Q: What does HSE06 give for FeBi2 (space group Pnnm) (remark: doubtful: the cell isn't fully relaxed)?
A: The lowest optical-branch frequency at the BZ center (negative for an imaginary mode) is -83.16 1/cm.

Q: What does PBEsol give for Al2Se5 (space group I4/m)?
A: The lowest optical-branch frequency at the BZ center (negative for an imaginary mode) is 99.19 1/cm, the orientationally averaged electronic relative permittivity ε_r,∞ is 10.25, the polarization-averaged long-wavelength refractive index is 3.202 and the Δn (n_e − n_o) is -0.807.

Task: estimate the HSE06 result for Hf3Ga3Al2 (space group Pmmm).
Answer: lowest optical-branch frequency at the BZ center (negative for an imaginary mode) 91.21 1/cm

Q: What does r2SCAN give for Ba2CrTeO6 (space group Fm-3m)?
A: The lowest optical-branch frequency at the BZ center (negative for an imaginary mode) is 124.6 1/cm.

Task: estimate the r2SCAN result for In2Ga2S5Se (space group C2) (-4.5% uniaxial strain along [100]).
Answer: lowest optical-branch frequency at the BZ center (negative for an imaginary mode) 52.99 1/cm

Q: What does PBEsol give for YScAg2Ge2 (yttrium scandium silver germanide) (space group P3m1)?
A: The lowest optical-branch frequency at the BZ center (negative for an imaginary mode) is 85.19 1/cm.

Task: estimate the PBEsol result for LiBSe2 (space group I-42d) (at 3 GPa).
Answer: lowest optical-branch frequency at the BZ center (negative for an imaginary mode) 84.46 1/cm, orientationally averaged electronic relative permittivity ε_r,∞ 6.536, polarization-averaged long-wavelength refractive index 2.557 and Δn (n_e − n_o) -0.013

Task: estimate the PBEsol result for the Ti-Ga-Al compound TiGaAl2 (space group I4/mmm).
Answer: lowest optical-branch frequency at the BZ center (negative for an imaginary mode) 138.9 1/cm, 300 K lattice-scattering resistivity in the basal plane 9.656 uOhm cm, 300 K lattice-scattering resistivity along c 11.19 uOhm cm, electron-phonon mass enhancement parameter λ 0.176 and mean free path of electrons at room temperature 14.70 nm

Task: estimate the PBEsol result for La2Pd2Si (lanthanum palladium silicide) (space group Immm).
Answer: lowest optical-branch frequency at the BZ center (negative for an imaginary mode) 77.61 1/cm, electron-phonon mass enhancement parameter λ 0.304 and mean free path of electrons at room temperature 6.261 nm

Q: What does r2SCAN+D4 give for Rb2AsCl5 (space group I4mm)?
A: The lowest optical-branch frequency at the BZ center (negative for an imaginary mode) is 38.81 1/cm, the orientationally averaged electronic relative permittivity ε_r,∞ is 2.887, the polarization-averaged long-wavelength refractive index is 1.699 and the Δn (n_e − n_o) is -0.160.

Task: estimate the r2SCAN result for ZnLi3 (space group Pm-3m) (on the lattice of ZnAg3).
Answer: lowest optical-branch frequency at the BZ center (negative for an imaginary mode) 183.1 1/cm

Task: estimate the MACE-MPA-0 (machine-learned potential) result for WRhPtNi (space group I-4m2).
Answer: lowest optical-branch frequency at the BZ center (negative for an imaginary mode) 123.3 1/cm

Q: What does LDA give for TaTe2H (space group R3m)?
A: The lowest optical-branch frequency at the BZ center (negative for an imaginary mode) is 112.8 1/cm, the orientationally averaged electronic relative permittivity ε_r,∞ is 14.05 and the polarization-averaged long-wavelength refractive index is 3.749.

Task: estimate the HSE06 result for the Nb-Co-Cu compound NbCo2Cu (space group P4/mmm) (in the NbRh2Cu lattice) (remark: doubtful).
Answer: lowest optical-branch frequency at the BZ center (negative for an imaginary mode) 85.72 1/cm

Task: estimate the r2SCAN result for CsGaTe2 (cesium gallium telluride) (space group C2/c) (in the CsGaSe2 lattice).
Answer: lowest optical-branch frequency at the BZ center (negative for an imaginary mode) 42.00 1/cm, orientationally averaged electronic relative permittivity ε_r,∞ 6.061 and polarization-averaged long-wavelength refractive index 2.462

Q: What does PBEsol give for ScAgZnAl (space group F-43m)?
A: The lowest optical-branch frequency at the BZ center (negative for an imaginary mode) is 121.0 1/cm.